Calculated properties

| Compound | Symmetry | Functional | Remark | Result |
|---|---|---|---|---|
| MgBeSnO₄ | Pnma | hybrid DFT (HSE06) | - | unit cell volume (Z = 4) 278.0 Å³ |
| Fe₃NiP₁₀Se₂ | P1̄ | DFT-PBEsol | - | unit cell volume 234.1 Å³; number of atoms in the cell 16 |
| vacancy-ordered double perovskite Rb₂SnCl₆ | Fm3̄m | DFT-PBEsol | - | unit cell volume (36 atoms) 1027 Å³ |
| CaAl₂HfO₆ | P4/mmm | MACE-MPA-0 (machine-learned potential) | - | unit cell volume (10 atoms) 99.79 Å³ |
| AcAgOTe | P4/nmm | TM | - | unit cell volume 182.9 Å³; number of atoms in the cell 8 |
| TaVNi₂Al₂ | P4̄m2 | vdW-DF3-opt2 | - | unit cell volume 90.11 Å³; number of formula units Z 1; volume per atom 15.02 Å³ |
| SrTiO3 | Amm2 | rigid-ion Morse (force field) | doubtful | unit cell volume 120.7 Å³; number of formula units Z 2 |
| Sc₂Zn | I4/mmm | OFR2 | - | unit cell volume (Z = 2) 122.4 Å³ |
| Ba₃Pb₃Ti₅SnO₁₈ | Cm | DFT (r2SCAN) | - | unit cell volume (60 atoms) 782.4 Å³ |
| Rb₂PdF₅ | P4/mmm | r²SCAN+rVV10 | - | unit cell volume 149.0 Å³; number of formula units Z 1 |
| TiVIn | I4mm | hybrid DFT (HSE06) | - | unit cell volume (Z = 2) 106.4 Å³ |
| MgBe₂P₂ | P3̄m1 | DFT (r2SCAN) | - | unit cell volume (5 atoms) 71.35 Å³ |
| HfSnSe₄ | Cmmm | DFT-PBEsol | - | unit cell volume 315.1 Å³; number of atoms in the cell 12 |
| V₂CrTa₃C₆ | P6̄ | PET-OMat-S (machine-learned potential) | - | unit cell volume 130.7 Å³; number of formula units Z 1 |
| Pd₁₀ZnHg | C2/m | MACE-MPA-0 (machine-learned potential) | - | unit cell volume 378.3 Å³; number of formula units Z 2 |
| MgTiO₃ perovskite | Pnma | DFT-PBEsol | - | unit cell volume (Z = 4) 196.0 Å³; volume per atom 9.798 Å³ |
| Mo4Si2CN | P-3m1 | DFT (LDA) | - | unit cell volume 98.46 Å³; number of formula units Z 1 |
| Li₄InH₄ | I4/m | PET-OMat-S (machine-learned potential) | - | unit cell volume 191.5 Å³; number of formula units Z 2; volume per atom 10.64 Å³ |
| La₂B₂O₄SeS | Cm | DFT-PBEsol | - | unit cell volume 433.5 Å³; number of formula units Z 2 |
| K₃TeF₇ | Cm | DFT (r2SCAN) | - | unit cell volume (Z = 2) 411.2 Å³ |
| CaY₂Ni₄In₂ | C2/m | DFT (r2SCAN) | - | unit cell volume 355.9 Å³; number of formula units Z 2 |
| L12 TiNi₃ | - | hybrid DFT (HSE06) | - | unit cell volume 45.34 Å³; number of atoms in the cell 4 |
| LiCo₂P₂ | I4/mmm | vdW-DF3-opt2 | - | unit cell volume 123.5 Å³; number of formula units Z 2 |
| Hf4MoTa5Si6 | P3 | PET-OMAD-S (machine-learned potential) | - | unit cell volume 262.7 Å³; number of formula units Z 1; volume per atom 16.42 Å³ |